Calculated properties

With PBEsol, we obtain for MoSi2-type Cr2Al a cell volume V of 73.23 Å³ and a number of formula units Z of 2.
With r²SCAN+SOC, we obtain for TaTi2W3 (space group Amm2) a cell volume V of 196.3 Å³ and a number of atoms in the cell of 12.